Simulation summary

Task: estimate the GGA-PBEsol result for GaIn2Sb3 [Imm2].
Answer: conventional cell volume 389.9 Å³ and number of atoms in the cell 12

Q: What does r²SCAN+rVV10 give for Sr6PN2 [R-3]?
A: The unit cell volume (hexagonal axes) is 880.7 Å³, the number of formula units Z is 3 and the volume per atom is 32.62 Å³.